DFT results

[Slack's formula on r2SCAN's elastic constants] monoclinic ScGaO3 (space group #12): lattice thermal conductivity at 300 K by Slack's formula = 9.1 W/(m K)
[Slack's formula on r2SCAN's elastic constants] cubic MgSc2O4 (space group #227): lattice thermal conductivity at 300 K by Slack's formula = 12.6 W/(m K)